Computed values

Formula  Space group  Case  Theory  Remark  Result
Ni1 O6 Rh1 Ta1  P42nm  -  r²SCAN+U  -  mean electron effective mass 3.90 electron masses
Zn3PrBi2  P-3m1  +2.4% biaxial strain in the (0001) plane  PBEsol  -  density of states within about 0.2 eV of the Fermi level 1.543 states/eV per atom; spin polarisation near the Fermi level 79.29 %; largest spin moment on one atom 2.127 μB; energy relative to the unstrained cell 8.898 meV/atom; mean in-plane stress, positive in tension 2.658 GPa
Co3N  P-6m2  -  PBEsol  -  lowest optical phonon at the zone centre (negative if imaginary) 138.3 cm⁻¹
Ag1 In1 Te3 Zn1  Cm  Fe substituting for Zn, in the growth that favours it most  r²SCAN+rVV10 with HSE06 band edges  -  formation energy with Fermi level at valence band top (charge +1) 0.46 eV; formation energy with Fermi level at valence band top (charge 0) 0.41 eV; formation energy with Fermi level at valence band top (charge -1) 1.30 eV
SrBiMnFeO6  R3  -  HSE06  -  calculated least direct gap 2.66 eV; calculated band gap with spin-orbit coupling 2.43 eV
Mg3 O2 Sc9  P-3m1  neutral O monovacancy, O-rich  r2SCAN  -  unrelaxed formation energy 6.80 eV
In1 Sc1 Se3 Zn1(0 1 1)  Cmcm  top layer Zn, then 2 Se  r²SCAN+rVV10  -  surface energy 0.50 J/m²
Al24 O40 Zn3  Cm  -  r2SCAN  the magnetic order is undecided  net magnetic moment 0.03 μB per atom
Al2 Ir2 Mn1 Ni1 Ti2  P-4m2  Au substituting for Ir (site 1 of 2), 1 in 8  r2SCAN  -  density of states within about 0.4 eV of the Fermi level 0.365 states/eV per atom
Hf2 Rh1 Zn1  Fm-3m  -  PBEsol+DMFT  -  largest lasting moment of a d shell in the paramagnet 0.091 μB; largest instantaneous moment of a d shell 1.247 μB; mass enhancement of the quasiparticles 1.037
O3 Rh1 Sm1  Pnma  -  r2SCAN  -  bulk modulus 205 GPa
Ba2OSe  Pmn21  N on O's site  r²SCAN+rVV10 with HSE06 band edges  further charges may be stable  zero phonon line (electron capture at charge 0) 1.56 eV; relaxation energy (electron capture at charge 0) 0.63 eV; mean phonon energy (electron capture at charge 0) 25 meV; lower bound on the Huang Rhys factor (electron capture at charge 0) 25.3; classical barrier to nonradiative capture (electron capture at charge 0) 0.35 eV; emission peak if radiative (electron capture at charge 0) 0.93 eV
Y6BiSb2As3  C2/m  -  r²SCAN+rVV10  -  states at the Fermi level per eV per atom of its element (As 4p) 0.064
Cs1 Mn1 Se3 Sm1  Cmcm  -  r²SCAN+rVV10  -  isochoric specific heat at 298 K 0.251 J/(g K)
Cu1 S2 Y1  Pnma  Mg substituting for Cu, in the growth that favours it most  r²SCAN with HSE06 band edges  further charges may be stable  formation energy with Fermi level at valence band top (charge +1) -0.25 eV
Bi1 Hf1 Ti4  C2/m  -  r2SCAN  -  elastic constant (C11) 161 GPa; elastic constant (C12) 88.1 GPa; elastic constant (C13) 47.8 GPa; elastic constant (C22) 148 GPa; elastic constant (C23) 87.2 GPa; elastic constant (C33) 173 GPa
Sr5P4  Cmce  -  HSE06  -  calculated least direct gap 1.85 eV; calculated band gap with spin-orbit coupling 1.49 eV
Cu4HfSe4  I-42m  -  r2SCAN  signs depend on the cell's orientation  ions' part of the Pockels coefficient (r63) -0.87 pm/V; ions' part of the Pockels coefficient (r41) -1.14 pm/V
Se4 Sn1 Zr1  P2/m  -  r²SCAN+rVV10  -  states at Fermi level with spin-orbit coupling 0.15 per eV per atom
α-quartz SiO2  -  As substituting for Si neighboring F substituting for O  HSE06  the host may rearrange around F_O(0)  binding energy (positive if they attract) (between neutral defects) 5.28 eV
TiSe2Br2  C2/m  -  rVV10  -  bulk modulus 27 GPa
Ag2 S6 Te1 V3  Amm2  -  r2SCAN  -  mean Bader charge (Ag) 0.35 e; mean Bader charge (V) 1.45 e; mean Bader charge (Te) 0.12 e; mean Bader charge (S) -0.86 e
Y2OsPt3Si4  P-4m2  +2.4% biaxial strain in the (001) plane  r2SCAN  -  strain normal to the (001) plane -2.217 %
La2Ir4GaP3  P-4m2  -  r2SCAN  -  resistivity times mean free path along worst axis 37.3 ×10⁻¹⁶ Ω m²
Ba2MgUS6  P21/c  -  r²SCAN+rVV10  -  quadrupole coupling size (Mg) 0.452 MHz; highest NQR line (Mg) 0.129 MHz; field gradient Vzz (U) -1.93 ×10²¹ V/m²; field gradient's asymmetry (U) 0.49
Cs6 O1 S2  P-3m1  at 0.5 GPa  HSE06  -  volume 36.2 Å³ per atom
Ga2 S1 Se2  Cc  -  r2SCAN  -  calculated band gap 1.63 eV
Br4 Cs1 Ga1 Zn1  P21/m  -  r²SCAN+rVV10  -  nearest neighbours (Zn–Br) 2.38 Å; nearest neighbours (Ga–Br) 2.90 Å; nearest neighbours (Cs–Br) 3.52 Å
Co1 Cr1 La2 O6  R-3  at 300 K  r²SCAN+U  -  lattice thermal conductivity within one 100 nm grain (a) 2.9 W/(m K); lattice thermal conductivity within one 100 nm grain (b) 2.9 W/(m K); lattice thermal conductivity within one 100 nm grain (c) 3.7 W/(m K)
Ba1 O2 Zn1  Cmcm  -1% biaxial strain in the (010) plane  PBEsol  -  lowest optical phonon at the zone centre (negative if imaginary) 80.52 cm⁻¹; mean electronic relative permittivity 4.589; long-wavelength refractive index (mean over directions) 2.142
BaIrGe  P4/nmm  +3% biaxial strain in the (001) plane  r2SCAN  doubtful: it relaxed to a cell whose proportions differ from the given one's by over 8%  lowest optical phonon at the zone centre (negative if imaginary) 64.36 cm⁻¹
Er2Be2GeO7  P-421m  (100) surface  r2SCAN  4f levels left out  surface ionization energy 6.38 eV